Computed values

Calculations on MgYFe4 (F-43m) with HSE12s yield a net magnetic moment per f.u. of 12.35 Bohr magnetons.
With WC, we obtain for MgSnCoF6 (P312) (remark: other calculations of this phase find no net moment) a net magnetic moment per f.u. of 3.00 Bohr magnetons.
Calculations on L10 TiGa with r2SCAN meta-GGA yield a net magnetic moment per f.u. of 0.00 Bohr magnetons.
With r2SCAN+rVV10, we obtain for SrLaTa2O3N3 (Pc) a net magnetic moment per f.u. of 0.00 Bohr magnetons.
With HSE06 hybrid DFT, we obtain for Cu2Te (copper(I) telluride) (P-3m1) a net magnetic moment per f.u. of 0.00 Bohr magnetons.
Calculations on luzonite Cu3AsS4 with r2SCAN meta-GGA yield a net magnetic moment per f.u. of 0.00 Bohr magnetons.
With PBEsol+SOC, we obtain for Ru3Al (Fm-3m) (remark: another spin order may be lower) a net magnetic moment per f.u. of 1.31 Bohr magnetons.
Calculations on Nb3Rh2Bi2 (P4/mmm) with r2SCAN+rVV10 yield a net magnetic moment per f.u. of 0.00 Bohr magnetons.